DFT-r2SCAN predicts that NbO$_{10}$P$_{2}$Sb (space group #99) (under biaxial strain of -0.8% in the (001) plane) has an ε$_{zz}$ (z normal to the (001) plane) of 0.414 %.